Calculated properties

At the DFT (r2SCAN) level, KSe8 (I4/mmm) (remark: without LO-TO splitting) shows a highest zone-center phonon of 371 cm-1.

At the MACE-MPA-0 (machine-learned potential) level, RbNaCdTe2 (Cm) shows a volume of 38.6 Å³/atom.